| Crystal | Symmetry | Method | Remark | Result |
|---|---|---|---|---|
| SnMn2F6 | P-31m | hybrid DFT (HSE06) | other calculations of this phase find no net moment | total magnetic moment 10.00 μB/formula unit |
| SnCuF6 | P-1 | hybrid DFT (HSE06) | other calculations of this phase find no net moment | magnetic moment 1.00 μB/formula unit |
| BeUO4 | Cmcm | r2SCAN+rVV10 | - | total magnetic moment 0.00 μB per formula unit |
| CoInCa3O6 | R-3c | DFT (r2SCAN) | - | magnetic moment 0.00 μB per formula unit |
| MgPdS2O8 | P21/c | DFT (r2SCAN) | - | total spin moment 0.00 μB per formula unit |
| ZnBe2Te3 | P63mc | DFT (r2SCAN) | - | magnetic moment 0.00 μB per formula unit |
| Zn3Mn2Cr4N3 | C2/c | DFT (r2SCAN) | - | total magnetic moment 0.00 μB/formula unit |
| FeCo2Pd3 | P-3m1 | DFT (r2SCAN) | - | total spin moment 8.05 μB/formula unit |